| crystal | symmetry | system | functional | remark | result |
|---|---|---|---|---|---|
| hexagonal AcCsO2 | P63/mmc | - | r2SCAN | - | energy spacing of the two uppermost valence bands 0.00 eV |
| monoclinic Pb8O13P2 | C2/m | - | r2SCAN+rVV10 | - | energy above the hull (EAH) 0.0 meV per atom; atomisation energy per atom 4.75 eV atom⁻¹; density 8.38 g/cc; E_form (SOC) -1.662 eV atom⁻¹ |
| 52.7Ta2O5–25.9Ga2O3–21.4HfO2 glass (mol%) | - | - | r2SCAN | a learned potential made the glass | static relative permittivity 15.912 |
| Sr2Mo0.5Ru0.5O4 | Immm | disordered solid solution | r2SCAN+U | One of its two starts of the spins gave no result, and may have been far lower, so its energies are only upper limits | average magnitude of the local Mo spin moment (atomic spheres) 0.76 μB; average magnitude of the local Ru spin moment (atomic spheres) 0.63 μB; average magnitude of the local O spin moment (atomic spheres) 0.05 μB |
| orthorhombic Mo4N3 | Imm2 | - | r2SCAN | - | average partial charge on molybdenum by Bader partitioning 1.07 e; average partial charge on nitrogen by Bader partitioning -1.42 e |
| monoclinic ZrAgCsTe3 | P21/m | - | r2SCAN+rVV10 | - | average volume per atom 34.0 Å^3/atom |
| rhombohedral Al4Ir2RuLa | R-3m | - | r2SCAN | - | incompressibility 131 GPa |
| monoclinic ZnLi2GeS4 | Pc | - | r2SCAN | - | static ε_r 7.2 |
| Nd3NbO7 | Pnma | - | r2SCAN | - | phonon cut-off frequency ν_max 845 cm^-1; average phonon frequency 314 cm^-1; Debye temperature from the first moment of the phonon density of states 601 K; max. phononic bandgap width 29 cm^-1; energy of zero-point lattice vibrations 58.3 meV per atom; specific heat capacity at constant volume c_V (T = 298 K) 0.347 J/g·K |
| monoclinic Ca3Sr2Sb4 | P21/c | - | HSE06+SOC | - | Seebeck coefficient S of the undoped material at room temperature along the principal axis of lowest conductivity 343 μV/K; Seebeck coefficient S of the undoped material at 600 K along the principal axis of lowest conductivity 174 μV/K; Seebeck coefficient S of the undoped material at 900 K along the principal axis of lowest conductivity 126 μV/K |
| SrEuAg4Sn4 | P4mm | - | PBEsol | - | density 7.844 g/cc; nearest-neighbor distance averaged over all atoms 2.864 Å; a-axis length 4.548 Å; unit cell dimension c 11.73 Å; Ag-site bond distance averaged over the first neighbor shell 2.769 Å |
| Mg2Er/CdS(0001) Schottky junction | - | - | r2SCAN | - | interface energy per unit area -2.18 J/m2 |